Simulation summary

crystal  space group  system  theory  remark  result
RhPdZn2  Fm-3m  -  r2SCAN  -  L* (CIELAB colour) 79; color coordinate a* -4; color parameter b* 5; chroma in the CIE L*a*b* colour space 7
Y₃BiS₆  #148  calculated at 300 K  r²SCAN+rVV10  -  frequency at 50% cumulative lattice thermal conductivity for 100 nm grains 43 1/cm; frequency at 90% cumulative lattice thermal conductivity for 100 nm grains 139 1/cm
SrCu  #194  -  SevenNet-l3i5 (machine-learned potential)  -  G_Hill 10.96 GPa; modulus of elasticity (Hill average) 28.97 GPa; elastic stiffness c11 51.45 GPa; elastic stiffness c12 25.38 GPa; elastic stiffness c13 16.17 GPa; elastic stiffness c33 33.96 GPa
C₂₀H₂₆CuN₄O₈  #2  -  r²SCAN+rVV10  -  energy above the hull (EAH) 241 meV atom⁻¹; cohesive energy Ec 4.71 eV atom⁻¹; crystal density 1.62 g/cc
YNiGa₄  #63  -  r2SCAN  -  unscreened Drude plasma frequency ħω_p 4.79 eV; lowest principal unscreened plasma frequency 3.64 eV; lowest plasmon frequency 14.58 eV; plasmonic quality factor −ε1/ε2 at 633 nm 0.13; solar absorptivity of the opaque material 35 %; luminous transmittance of a 10 nm thick film 17 %
Cu₂TiSn  #123  -  r2SCAN  -  density of electronic states at εF 0.42 per eV per atom
Rb₂RaTa₂O₇  #139  -  r2SCAN  -  ΔE(VB1–VB2) 0.00 eV
Ti₄Ru₃In  #123  -  PET-OMat-S (machine-learned potential)  without LO-TO splitting  ω_max(Γ) 299 1/cm